First-principles data

Cs₅AuBr₄ (space group I4/mmm); HSE; volume of the conventional unit cell 1001 Å³; number of formula units Z 2; volume per atom 50.03 Å³
Ga₂S₅ (space group C2/m); rVV10; unit cell volume (Z = 2) 307.7 Å³; volume per atom 21.98 Å³
NbRuNiAl (space group F4̄3m); r²SCAN; conventional cell volume 224.7 Å³; number of formula units Z 4
MgCu₂Si₂ (space group I4/mmm); r²SCAN; cell volume V (10 atoms) 148.8 Å³
GaAlAsP (space group I212121); HSE; cell volume 346.4 Å³; number of formula units Z 4
WP2 (space group C2/m); GGA-PBEsol; unit-cell volume (12 atoms) 173.3 Å³; volume per atom 14.44 Å³
Au₄NiIn₂Sn (space group Pmm2); GGA-PBE; cell volume V 161.6 Å³; number of atoms in the cell 8; volume per atom 20.21 Å³
CaLaCu₂Si₄ (space group Amm2); HISS; unit cell volume 290.4 Å³; number of formula units Z 2
Sc₂CrZnC (space group P4/mmm); r²SCAN; unit cell volume 80.30 Å³; number of formula units Z 1; volume per atom 16.06 Å³
alpha-gallium nitride; r²SCAN+rVV10; volume of the conventional unit cell 45.20 Å³; number of formula units Z 2
ZnCd₃As₄P₄ (space group P1); r²SCAN+rVV10; volume of the unit cell 269.0 Å³; number of formula units Z 1; volume per atom 22.41 Å³
ordered Rb₁.₅K₀.₅S (space group P4̄m2); r²SCAN; unit cell volume 227.3 Å³; number of atoms in the cell 6